Computed values

Compound, Space group, Method, Shear modulus μ [GPa], Modulus of elasticity [GPa], Poisson's coefficient ν, ρ [g cm⁻³], Bulk modulus B [GPa], AU
Ni7Pt3, C2/m, r2SCAN, 94.0, 247, 0.32, 13.6, 224, 0.42